Calculated properties

Compound, Symmetry, Theory, Ratio of the Gutzwiller effective mass to the band mass, γ per f.u. (Gutzwiller) [mJ/(mol K²)], √⟨m_z²⟩ on the most magnetic site (DFT+Gutzwiller) [Bohr magnetons], measured
KFe2As2, "I4/mmm, No. 139", PBEsol+Gutzwiller, 1.29, 21.1, 1.78, Sommerfeld coefficient = 93 mJ/(mol K²)